Simulation summary

At the r2SCAN shifted to the HSE06 gap level, Cr4GeS8 [F-43m] shows an absorption coefficient at 589 nm from direct transitions of 14 per μm and a theoretical maximum power conversion efficiency of a 0.5 μm thick solar cell from direct absorption of 26.1 %. At the r2SCAN+rVV10 shifted to the HSE06 gap level, Br6 Fr2 Sb1 Tl1 [Fm-3m] shows an absorption coefficient at 589 nm from direct transitions of 7.8 per μm and a theoretical maximum power conversion efficiency of a 0.5 μm thick solar cell from direct absorption of 32.0 %. At the r2SCAN shifted to the HSE06 gap+SOC level, Ag1 Al1 Fr2 I6 [Fm-3m] shows an absorption coefficient at 589 nm from direct transitions of 4.0 per μm and a theoretical maximum power conversion efficiency of a 0.5 μm thick solar cell from direct absorption of 12.8 %. According to r2SCAN+rVV10 shifted to the HSE06 gap, Fr2AgBiI6 [Fm-3m] has an absorption coefficient at 589 nm from direct transitions of 0.00 per μm and a theoretical maximum power conversion efficiency of a 0.5 μm thick solar cell from direct absorption of 7.5 %.